DFT results

Within r2SCAN+rVV10, C16H12FeO2Se in P-1 is found to have an electron mass (at 3° from b) of 1.2 m_e and an electron mass (at 30° from [101]) of 10 m_e.